First-principles data

Within r2SCAN+rVV10, Ga2NiSe4 (P-3m1) (T = 600 K) is found to have a median free path (heat carriers) of 22 nm, a median speed (heat carriers) of 2.1 km/s and a median lifetime (heat carriers) of 9.9 ps.
zircon LuO4V was studied in DFT (r2SCAN), where its energy above hull equals 0.0 meV/atom, its cohesive energy equals 6.64 eV/atom and its density equals 6.30 g/cm³. Experiment gives it a density of 6.23 g/cm³ (zircon type).
Rb2TeO4 (C2/m) was studied in DFT (r2SCAN), where its mean Bader charge (Rb) equals 0.89 e, its mean Bader charge (Te) equals 3.11 e and its mean Bader charge (O) equals -1.22 e.
VFe5Si2 (R-3m) was studied in DFT (r2SCAN), where its formation energy equals -0.26 eV/atom.